| compound | space group | system | functional | calculated band gap [eV] |
|---|---|---|---|---|
| BaNH | #107 | - | HSE06 | 2.71 |
| LiBSiO4 | #82 | pressure: 15 GPa | mBJ | 9.69 |